First-principles data

Compound, Symmetry, System, Functional, Electron work function [eV]
Ag2 Mg10 Y1(011), Fmmm, "top layer a half-occupied layer of Mg, then Mg and Mg2Ag2", DFT (r2SCAN), 3.80
In5 Te6(131), C2/m, -, r2SCAN+rVV10, 4.69
Sc5 Si2 Te1(110), I4/mcm, "top layer Sc2Te2, then 2 Sc", DFT (r2SCAN), 3.02
hexagonal Laves phase TaCr2(0001), -, "top layer Ta, then Cr", DFT (r2SCAN), 4.39
Al3 Co1 Ir1 Ni1 Zr3(10-10), P-6, "top layer Al, then Ir", DFT (r2SCAN), 4.57
Ag5 Bi1 Mg4(110), P4/mmm, film 4.8 angstroms in thickness, DFT-PBEsol, 3.81
Ag1 Y3 Zn2(101), P4/mmm, film 10.1 angstroms in thickness, DFT (LDA), 3.54
Ni1 Pt8(100), I4/mmm, "top layer a half-occupied layer of NiPt2, then 3 Pt", DFT (r2SCAN), 5.21